{"formula": "monoclinic hafnium dioxide", "case": "sulfur replacing oxygen neighboring the oxygen self-interstitial", "xc": "PBE0", "remark": "S_O–O_i(+2) has rearranged away from the named sites; S_O–O_i(0) has rearranged away from the named sites", "ε(2+/0) − E_v [eV]": 3.30}
{"formula": "K₃Al₂As₃", "sg": "P2₁/m", "case": "aluminum self-interstitial", "xc": "HSE06", "ε(0/1-) − E_v [eV]": 1.61}